Computed values

| compound | space group | case | theory | remark | result |
|---|---|---|---|---|---|
| ordered CdTe0.8Se0.2 | P3m1, No. 156 | B interstitial defect (B_i) | r2SCAN+rVV10 | with one Cd atom pushed out of its site | volume that one added B atom takes up -3.0 Å³ |
| HfTa2N | P4/nmm | interstitial B | r2SCAN | - | volume that one added B atom takes up 6.5 Å³; change of the cell's net moment with one B atom added 0.00 μB |